First-principles data

Mg₄Au₅Bi in No. 123 by r2SCAN -> bismuth electric field gradient (V_zz) 15.0 ×10²¹ V/m², EFG asymmetry (Bi) 0.00, modulus of the bismuth nuclear quadrupole coupling e²Qq/h 153 MHz, maximum bismuth nuclear quadrupole resonance (NQR) frequency 25.5 MHz